TlSc4S3 [P63/mmc] by DFT-r2SCAN → unit cell volume 310.4 Å³, number of atoms in the cell 16
tetragonal Cs2 Pd1 Se8 [#142] by vdW-DF3-opt2 → unit cell volume (Z = 8) 2849 Å³, volume per atom 32.37 Å³
monoclinic Al1 La2 Ru1 [#8] by DFT-r2SCAN → unit cell volume 236.6 Å³, number of atoms in the cell 8, volume per atom 29.57 Å³
monoclinic Al1 O4 W1 [#12] by PET-OMAD-S (machine-learned potential) → unit cell volume 238.3 Å³, number of atoms in the cell 24, volume per atom 9.931 Å³
monoclinic ordered Hf0.5Ti0.5O2 [#13] by PET-OMAD-S+D3(BJ) (machine-learned potential) (remark: doubtful: it relaxed to a cell whose proportions differ from the given one's by over 8%) → unit cell volume (12 atoms) 121.5 Å³, volume per atom 10.12 Å³
Zr3TiNb2N6 [C2/m] by DFT-r2SCAN → unit cell volume 269.4 Å³, number of formula units Z 2
alpha-elemental tin [#227] by DFT-PBEsol → unit cell volume (8 atoms) 278.3 Å³, volume per atom 34.79 Å³
monoclinic Cl2 Co2 O3 Te1 [#11] by r²SCAN+U+rVV10 → unit cell volume 263.4 Å³, number of formula units Z 2